PbSiC2 (#156) | PET-MAD-S 1.6+D3(BJ) (machine-learned potential) | cell volume (Z = 1) 56.30 Å³
Al3Rh3NiPd2Zn3 (#44) | MACE-MPA-0 (machine-learned potential) | cell volume (24 atoms) 327.9 Å³
RbEr2Cu3S5 (#63) | r²SCAN | cell volume 886.2 Å³ | number of atoms in the cell 44
FePtSi (Pnma) | r²SCAN | cell volume 164.8 Å³ | number of formula units Z 4
monoclinic CuO (C2/c) | PBEsol (remark: doubtful: it relaxed to a cell whose proportions differ from the given one's by over 8%) | cell volume (Z = 4) 85.66 Å³ | volume per atom 10.71 Å³
CsKMg2As2 (#99) | r²SCAN | cell volume 177.2 Å³ | number of formula units Z 1
Hg3ZrSe2Br6 (P21/c) | r2SCAN+rVV10 | cell volume 713.0 Å³ | number of atoms in the cell 24
BeAg2SiTe3S (#1) | PBEsol | cell volume 198.3 Å³ | number of formula units Z 1
HgZn3S2Se2 (#156) | PBE+D4 | cell volume 182.4 Å³ | number of atoms in the cell 8 | volume per atom 22.80 Å³
molybdenum phosphide (#63) | SevenNet-l3i5 (machine-learned potential) | cell volume 125.7 Å³ | number of formula units Z 4 | volume per atom 15.71 Å³
Na2Mg2SiSe (#25) | PBEsol | cell volume 160.4 Å³ | number of formula units Z 1 | volume per atom 26.73 Å³
dimolybdenum nitride (#194) | r²SCAN | cell volume (Z = 2) 72.12 Å³ | volume per atom 12.02 Å³
W4Ni (#69) | EAM (force field) | cell volume 304.8 Å³ | number of formula units Z 4
HfGeSi4N8 (#6) | PET-OMat-S+D3(BJ) (machine-learned potential) | cell volume (Z = 1) 165.0 Å³ | volume per atom 11.79 Å³
tungsten | r2SCAN+rVV10 | cell volume (2 atoms) 31.57 Å³
cubic perovskite CsCdF3 (Pm-3m) | r²SCAN | cell volume 89.70 Å³ | number of formula units Z 1 | volume per atom 17.94 Å³
IrBO3 (R-3c) | r²SCAN | cell volume (hexagonal axes) 278.7 Å³ | number of formula units Z 6
YCd2As (#123) | r²SCAN | cell volume 285.5 Å³ | number of atoms in the cell 12
AlNbO4 (I-4m2) | SevenNet-l3i5 (machine-learned potential) | cell volume 142.9 Å³ | number of atoms in the cell 12 | volume per atom 11.91 Å³
In3Al3PSb5 (Pmm2) | PET-MAD-S 1.6 (machine-learned potential) (remark: doubtful: it relaxed to a cell whose proportions differ from the given one's by over 8%) | cell volume 297.1 Å³ | number of atoms in the cell 12 | volume per atom 24.76 Å³
Cr2Ag2SbS6 (#12) | SevenNet-l3i5 (machine-learned potential) | cell volume (Z = 2) 505.2 Å³
Ti4AsPS4 (P2/m) | HSE06+D3(BJ) | cell volume (10 atoms) 168.2 Å³
Na2HgTe (#225) | HSE06 | cell volume 446.5 Å³ | number of formula units Z 4 | volume per atom 27.90 Å³
V3CrMoAl (#139) | HSE06 | cell volume (24 atoms) 322.3 Å³ | volume per atom 13.43 Å³